Simulation summary

crystal  space group  case  method  result
thallium copper aluminum fluoride (TlCuAlF6)  C2  -  r²SCAN  average volume per atom 15.5 A^3/atom
Nb2Co3Ni3 intermetallic  Pmmm  -  r²SCAN  avg. Bader vol. (Nb) 12.1 Å³; avg. Bader vol. (Co) 11.8 Å³; avg. Bader vol. (Ni) 11.8 Å³
Y4ScSb5  -  (100) film, about 14 Å thick ({310} on the underlying cubic axes), with La for the outermost Y  r²SCAN  electronic density of states near the Fermi level (within about 0.2 eV) 0.119 states/eV per atom
Ba2In3Sn2 intermetallic  C2/m  -  r²SCAN  DOS at E_F with SOC 0.35 per eV per atom
O3-type NaCrS2  -  -  r2SCAN+rVV10  elongation of the Wulff shape 1; flatness of the crystal's equilibrium form 1.017; percentage area of the main crystallographic form in the equilibrium habit 84 %; mean surface energy of the equilibrium morphology 0.70 J m-2; formation energy of a 5 nm nanoparticle -1.168 eV atom⁻¹; equilibrium crystal shape (ECS) sphericity Ψ 0.84
Sr4P2Se  Fd-3m  -  r2SCAN+rVV10  avg. Bader vol. (Sr) 23.7 Å³; avg. Bader vol. (P) 49.6 Å³; avg. Bader vol. (Se) 63.6 Å³
potassium praseodymium telluride (KPrTe2)  R-3m  -  r2SCAN+rVV10  vibrational Helmholtz energy A_vib at 50 K 17 meV atom⁻¹; vibrational Helmholtz energy A_vib at 100 K 9 meV atom⁻¹; vibrational Helmholtz energy A_vib at 200 K -20 meV atom⁻¹; vibrational Helmholtz energy A_vib at 298 K -62 meV atom⁻¹; vibrational Helmholtz energy A_vib at 600 K -235 meV atom⁻¹; vibrational Helmholtz energy A_vib at 1000 K -524 meV atom⁻¹
marcasite-type CuSe2 (101) grown on rutile IrO2 (110)  -  -  r2SCAN+rVV10  work of separation (WoS) 1.73 J m-2; minimum distance across the interface d_min 1.92 angstrom; contact potential difference -0.77 eV